DFT results

| compound | symmetry | theory | unit-cell volume [Å³] | number of formula units Z |
|---|---|---|---|---|
| C1 La4 O1 S2 | P2/m | DFT-r2SCAN | 178.1 | 1 |